Simulation summary

Crystal  Symmetry  Case  Method  Remark  Result  experimental value
orthorhombic VCu  Cmme, #67  -  DFT-r2SCAN  -  density 7.71 g/cm³; energy above competing phases 25 meV/atom; cohesive energy 4.26 eV/atom; states at Fermi level 0.82 per eV per atom  -
orthorhombic AgAu3Bi4O8  Imm2, #44  -  DFT-r2SCAN  -  density 9.574 g/cm³; mean distance to the nearest neighbour 2.073 Å; lattice constant a 3.575 Å; lattice constant b 23.93 Å; lattice constant c 6.743 Å; mean distance from the Bi site to its 6 nearest neighbours 2.405 Å  -
non-crystalline (TiO2)0.422(Al2O3)0.205(HfO2)0.373  -  -  r²SCAN+rVV10  a learned potential made the glass  density 5.678 g/cm³; Young's modulus 142.817 GPa; mean coordination of the cations 5.571; mean bond length 1.970 Å; formation energy -3.402 eV/atom  -
tetragonal CsRb3Pd2H8  P-4, #81  -  DFT-r2SCAN  -  density 3.303 g/cm³; mean distance to the nearest neighbour 2.036 Å; lattice constant a 5.959 Å; lattice constant c 8.640 Å; mean distance from Cs to its 8 nearest neighbours 3.100 Å; mean distance from Rb to its 8 nearest neighbours 3.018 Å  -
rhombohedral Ta5Cr2  R-3m, #166  -  DFT-r2SCAN  -  density 14.80 g/cm³; mean distance to the nearest neighbour 2.629 Å; lattice constant a 4.529 Å; lattice constant c 19.11 Å; mean distance from the Cr site to its 8 nearest neighbours 2.713 Å  -
orthorhombic TaNbMo2C2N2  Pmm2, #25  -  DFT-r2SCAN  -  density 10.15 g/cm³; energy above competing phases 28 meV/atom; states at Fermi level 0.15 per eV per atom  -
tetragonal Li2Ba4MgIrO6F6  I4/mmm, #139  -  r²SCAN+rVV10  -  density 6.39 g/cm³; energy above competing phases 3 meV/atom; cohesive energy 5.31 eV/atom  -
TlCrP2O7  P21/c  -  r²SCAN+U  -  density 4.86 g/cm³; energy above competing phases -54 meV/atom  -
Be4Ge3O10  Pmn21  -  DFT-r2SCAN  -  density 4.95 g/cm³; energy above competing phases 78 meV/atom; cohesive energy 5.55 eV/atom  -
monoclinic Ga2Ge2O7  P2_1/c, #14  -  DFT-r2SCAN  -  density 4.987 g/cm³; energy above competing phases 63 meV/atom; cohesive energy 4.87 eV/atom  -
tetragonal MnMoO4 (manganese molybdate)  P-42_1m, #113  -  r²SCAN+U  -  density 5.48 g/cm³; energy above competing phases 53 meV/atom; states at Fermi level 0.01 per eV per atom  MnMoO4 (α, C2/m): density 4.05 g/cm³ (297 K, pycnometry)
tetragonal Sr2MgPt3Sn4  P-4m2, #115  -  DFT-r2SCAN  -  density 8.79 g/cm³  -
monoclinic MnOCl (manganese(III) oxychloride)  P2_1/m, #11  -  r²SCAN+rVV10  -  density 3.59 g/cm³; energy above competing phases 57 meV/atom  -
tetragonal Ca2ScSbO6  P4/mmm, #123  -  DFT-r2SCAN  -  density 4.456 g/cm³; mean distance to the nearest neighbour 2.097 Å; lattice constant a 3.996 Å; lattice constant c 8.000 Å; mean distance from the Sb site to its 6 nearest neighbours 1.969 Å  -
rhombohedral Y3N2  R-3m, #166  -  r²SCAN+D4  -  density 5.33 g/cm³; energy above competing phases 37 meV/atom; states at Fermi level 0.39 per eV per atom  -
tetragonal TiMn2  I4/mmm, #139  no spin  DFT-r2SCAN  -  density 7.19 g/cm³; cohesive energy 3.59 eV/atom; states at Fermi level 0.631 per eV per atom  -